- corundum-type lutetium(III) sulfide: PBE0 calculated band-gap energy 4.2 eV [expt.: band gap 3.18 eV (corundum)]
- AlAgGeSe4 (I-4, no. 82): r²SCAN+rVV10 one-dimensional rms displacement of Ag atoms at 0 K 0.051 Å, one-dimensional rms displacement of Al atoms at 0 K 0.054 Å, one-dimensional rms displacement of Ge atoms at 0 K 0.042 Å, one-dimensional rms displacement of Se atoms at 0 K 0.045 Å
- TiKS2 (R-3m, no. 166): DFT (r2SCAN) bulk elastic modulus 59 GPa
- Ga8Mg3 (Immm, no. 71): DFT (r2SCAN) intraband plasma frequency 5.87 eV, √⟨v_F²⟩ 9.28 ×10⁵ m/s, ρ_0 × λ 14.3 ×10⁻¹⁶ Ω m², plasma frequency along the direction where it is lowest 3.56 eV, Drude plasma energy (maximum over directions) 7.27 eV, ρλ product along the best axis 10.1 ×10⁻¹⁶ Ω m²
- infinite-layer CuSrO2 (P4/mmm, no. 123), Ge_Cu, 1 in every 8 substituted: r²SCAN+SOC density of states within about 0.4 eV of the Fermi energy 0.140 states/eV per atom
- Pd3CaP (Aea2, no. 41): DFT (r2SCAN) 3d-projected local density of states at the Fermi level per eV per calcium atom 0.15, 4d-projected local density of states at the Fermi level per eV per palladium atom 0.20, 3p-projected local density of states at the Fermi level per eV per phosphorus atom 0.34
- CoFe14Mn (Cmmm, no. 65), +0.5% axial strain in the [100] direction: DFT (PBEsol) largest Mn–ligand distance in the first coordination shell 2.416 Å, mean strain normal to the load axis -0.169 %
- PKU-5 (Al4B6O15), neutral Al vacancy, site 9b at 0.02 0.77 0.06, Al-rich: DFT (r2SCAN) formation energy without structural relaxation 14.51 eV, change in net magnetic moment 1 Bohr magnetons
- Al4W3Nb (Pm, no. 6): hybrid DFT (HSE06) density of states within about 0.2 eV of the Fermi energy 0.312 states/eV per atom
- orthorhombic perovskite strontium hafnate (Pnma, no. 62), (101) face: DFT (r2SCAN) surface formation energy 1.3 J m⁻²
- PtAu (P-6m2, no. 187): mBEEF density of states within about 0.2 eV of the Fermi energy 1.164 states/eV per atom, average Fermi velocity 3.340 10⁵ m/s
- SnAgSr2 (P4/mmm, no. 123): DFT (r2SCAN) C_abs/V of a small sphere in water (400–700 nm) 31 μm²/μm³, C_abs/V of a small sphere in water (700–1350 nm) 5.4 μm²/μm³